Calculated properties

Compound  Symmetry  Functional  Result
In2Ga3P3O3  Pmm2  r²SCAN  cell volume 226.4 Å³; number of formula units Z 1
MnV2S4  C2/m  r²SCAN  unit cell volume (14 atoms) 242.6 Å³; volume per atom 17.33 Å³
ZnSc2SnN4  Pm  GGA-PBEsol  volume of the conventional unit cell 110.4 Å³; number of formula units Z 1
K$_5$Ni$_2$O$_4$F  P4/ncc  r2SCAN+U  volume of the conventional unit cell (Z = 4) 965.3 Å³
Y$_2$Rh$_2$Ir$_3$B$_4$  Fmmm  r²SCAN  volume of the unit cell 601.5 Å³; number of formula units Z 4
Li$_4$SeS  P4/mmm  r²SCAN  unit cell volume 100.8 Å³; number of atoms in the cell 6
GaTeI  P3m1  r2SCAN+rVV10  unit cell volume (Z = 1) 104.2 Å³
CdHgSeTe  P3m1  SevenNet-0 (machine-learned potential)  conventional cell volume (4 atoms) 134.6 Å³; volume per atom 33.66 Å³
Ti$_2$V$_3$C$_4$  C2/m  r²SCAN  volume of the unit cell 184.7 Å³; number of formula units Z 2
BaScSb  P4/nmm  PET-OMat-S (machine-learned potential)  cell volume (6 atoms) 202.5 Å³; volume per atom 33.74 Å³
MnCo$_2$PdNi$_4$  Pmmm  GGA-PBEsol  unit cell volume 89.21 Å³; number of atoms in the cell 8
Ta$_2$VCN$_2$  Pm  HSE03+SOC  volume of the conventional unit cell 64.39 Å³; number of formula units Z 1; volume per atom 10.73 Å³
SiSn  Pmma  GFN1-xTB (tight binding)  unit cell volume 107.6 Å³; number of formula units Z 2
Tm$_3$MgPt$_{12}$  P4/mmm  r²SCAN  volume of the unit cell (Z = 1) 261.0 Å³
Ti$_2$MoNi  Fm-3m  GGA-PBEsol  conventional cell volume (Z = 4) 225.1 Å³
rock-salt NaI  -  LAK  cell volume (8 atoms) 271.4 Å³